scandium niobium carbide Sc3Nb2C4 (space group C2/m) by r2SCAN => avg. Im ε_inter for λ from 800 to 2500 nm 21
Y3RuIn3Ge2 (space group P-62m) by r2SCAN => avg. Im ε_inter for λ from 800 to 2500 nm 17
Ag-Au-In compound Ag2Au2In (space group C2/c) by r2SCAN => avg. Im ε_inter for λ from 800 to 2500 nm 43
iron cobalt rhodium nitride FeCo2RhN (space group P4/mmm) by r2SCAN => avg. Im ε_inter for λ from 800 to 2500 nm 33
Cu-Au-Al compound Cu3Au2Al (space group Cmmm) by r2SCAN => avg. Im ε_inter for λ from 800 to 2500 nm 35
ordered Hf0.75Ti0.25Ru (space group Pmmm) by r2SCAN => avg. Im ε_inter for λ from 800 to 2500 nm 23
Zr-Rh-Au compound ZrRh2Au (space group P4/mmm) by r2SCAN => avg. Im ε_inter for λ from 800 to 2500 nm 21
Ta-V-Pd compound TaVPd (space group P4/nmm) by r2SCAN => avg. Im ε_inter for λ from 800 to 2500 nm 32
niobium iridium germanide NbIrGe (space group Pnma) by r2SCAN => avg. Im ε_inter for λ from 800 to 2500 nm 36
LaYAu (space group Amm2) by r2SCAN => avg. Im ε_inter for λ from 800 to 2500 nm 36
Ir-Pd compound Ir3Pd (space group I4/mmm) by r2SCAN => avg. Im ε_inter for λ from 800 to 2500 nm 106
DyMn2Si2 (space group I4/mmm) by r2SCAN => avg. Im ε_inter for λ from 800 to 2500 nm 27
Ni2AsSe2 (space group P63/mmc) by r²SCAN+rVV10 => avg. Im ε_inter for λ from 800 to 2500 nm 37
lanthanum yttrium copper germanide LaY2Cu4Ge4 (space group Immm) by r2SCAN => avg. Im ε_inter for λ from 800 to 2500 nm 18
terbium nickel germanide TbNiGe (space group Pnma) by r2SCAN => avg. Im ε_inter for λ from 800 to 2500 nm 19
Sc4CSb2 (space group I4/mmm) by r2SCAN => avg. Im ε_inter for λ from 800 to 2500 nm 21
AuY6Te3Se2 (space group C2/m) by r²SCAN+rVV10 => avg. Im ε_inter for λ from 800 to 2500 nm 22
thorium iridium iodide Th2IrI2 (space group C2/m) by r²SCAN+rVV10 => avg. Im ε_inter for λ from 800 to 2500 nm 10
Sc-Ag-Sn compound ScAgSn (space group P63mc) by r2SCAN => avg. Im ε_inter for λ from 800 to 2500 nm 17
Ba-Sr-Pd-Bi compound Ba2SrPd4Bi3 (space group P-4m2) by r²SCAN+rVV10 => avg. Im ε_inter for λ from 800 to 2500 nm 22
Ba-Zn-Ga compound Ba2ZnGa2 (space group C2/m) by r2SCAN => avg. Im ε_inter for λ from 800 to 2500 nm 27
scandium titanium zinc carbide Sc2TiZnC (space group P4/mmm) by r2SCAN => avg. Im ε_inter for λ from 800 to 2500 nm 21